{"compound": "ZnNa2Ge2Se6", "space_group": "I4/mcm", "method": "r²SCAN+rVV10", "mean phonon frequency (Na) [cm-1]": 116, "mean phonon frequency (Zn) [cm-1]": 139, "mean phonon frequency (Ge) [cm-1]": 204, "mean phonon frequency (Se) [cm-1]": 137}
{"compound": "calcium dihydroxide", "space_group": "C2/c", "method": "r²SCAN", "distance to the next valence band [eV]": 0.05}
{"compound": "Ba6Si2O", "space_group": "P21/c", "system": "(001) surface, ending in 2 Ba over Ba, from the bulk band edges", "method": "r²SCAN", "surface electron affinity [eV]": 2.10}
{"compound": "Rb4PaNp3O12", "space_group": "C2/m", "method": "r²SCAN", "magnetic moment [μB/atom]": 0.10}
{"compound": "Ni4ZnMgO8", "space_group": "C2/m", "method": "r²SCAN+U", "hole mass (along b) [m_e]": 0.84, "hole mass (at 7° from the normal to the ab plane) [m_e]": 5.5, "hole mass (at 7° from a) [m_e]": 23}
{"compound": "CrB3", "space_group": "R-3m", "system": "on the lattice of ReB3", "method": "PBEsol", "remark": "without LO-TO splitting", "highest zone-center phonon [cm-1]": 933}
{"compound": "KNi(SO4)F", "space_group": "Pna21", "method": "r²SCAN+U", "energy above hull [meV/atom]": 0.0, "density [g/cm³]": 3.20}
{"compound": "Sc8PtZn2", "space_group": "C2/m", "method": "r²SCAN", "magnetic moment [μB/atom]": 0.13}
{"compound": "ZrSc3O6", "space_group": "P21/m", "method": "r²SCAN", "resistivity times mean free path along worst axis [×10⁻¹⁶ Ω m²]": 908}
{"compound": "BeK2Rb2As2", "space_group": "R-3m", "method": "r²SCAN+rVV10", "highest phonon frequency [cm-1]": 810, "highest longitudinal phonon frequency at gamma [cm-1]": 810, "mean phonon frequency [cm-1]": 144, "Debye temperature of the mean phonon frequency [K]": 275, "widest phonon gap [cm-1]": 467, "zero point energy [meV/atom]": 26.7}
{"compound": "CaNi2Al2", "space_group": "P4/nmm", "method": "r²SCAN", "elastic constant (C11) [GPa]": 140, "elastic constant (C12) [GPa]": 53.6, "elastic constant (C13) [GPa]": 83.2, "elastic constant (C33) [GPa]": 111, "elastic constant (C44) [GPa]": 29.7, "elastic constant (C66) [GPa]": 21.7}
{"compound": "zinc-blende CdTe", "space_group": "F-43m", "system": "P on Te's site next to a vacancy of Cd", "method": "HSE06", "remark": "the host may rearrange around P_Te–v_Cd(+1); the host may rearrange around P_Te–v_Cd(-1); P_Te–v_Cd can rearrange into a lower defect", "transition level above valence band (+1/-1) [eV]": 0.65, "transition level below conduction band (+1/-1) [eV]": 0.86}